Crystal  Symmetry  Method  Remark  Net moment per formula unit [μB]
K2CaSnTe4  I-42m  r2SCAN+rVV10  -  0.00
PtNi2  P-3m1  PBEsol  another spin order may be lower  1.56
BaSnSi3O9  P-6c2  HSE06  -  0.00
MoVSe4  P-6m2  LDA  -  0.69
BaNiTiO4  P1  r2SCAN+U  -  0.00
La2Ni2I  C2/m  r²SCAN  -  0.00
Li3GaAl2O6  C2/m  r²SCAN  -  0.00
uranous oxide  Cmce  HSE06  -  0.00
Hg(HF)F2·H2O  C2/m  r2SCAN+rVV10  -  0.00
perovskite potassium trifluoroferrate(II)  -  LDA  other calculations of this phase find no net moment  4.0
magnesium antimonate  P-31m  r²SCAN  -  0.00
Ni2MnIn  Fm-3m  PBEsol  -  4.15